## tetragonal AgAl5Co4 in P4/mmm
r2SCAN results
energy above hull (E_hull): 23 meV per atom
cohesive energy E_c: 4.41 eV per atom
DOS at E_F: 0.24 per eV per atom
bare Sommerfeld coefficient: 5.8 mJ/(mol K²)
ρ: 6.43 g/cm³

## tetragonal MgNTiZr2 in P4/mmm
r2SCAN results
energy above hull (E_hull): 55 meV per atom
cohesive energy E_c: 5.32 eV per atom
DOS at E_F: 0.50 per eV per atom
bare Sommerfeld coefficient: 5.90 mJ/(mol K²)
ρ: 5.19 g/cm³